SrTiAsF (P4/nmm) by DFT (r2SCAN) -> cell volume (Z = 2) 158.6 Å³
Zn4PF5 (Cmcm) by r²SCAN+rVV10 -> cell volume (Z = 4) 561.2 Å³
Mn-Fe-Ni compound Mn3Fe2Ni5 (P4/mmm) by DFT-PBE -> cell volume 120.7 Å³, number of formula units Z 1, volume per atom 12.07 Å³
Ga2B6N5P3 (P3m1) by DFT (r2SCAN) -> cell volume (16 atoms) 152.3 Å³, volume per atom 9.516 Å³
YSc3In2P2N4 (C2/m) by DFT (LDA) -> cell volume (Z = 2) 350.1 Å³, volume per atom 14.59 Å³
AgPbSeF (P4/nmm) by TM -> cell volume (Z = 2) 156.5 Å³
Sc-Co-Ni-Al compound ScCoNiAl (F-43m) by DFT (r2SCAN) -> cell volume 217.1 Å³, number of formula units Z 4, volume per atom 13.57 Å³
potassium lithium vanadium oxide KLi2VO4 (I-42m) by SOGGA11 (remark: doubtful: it relaxed to a cell whose proportions differ from the given one's by over 8%) -> cell volume 218.9 Å³, number of atoms in the cell 16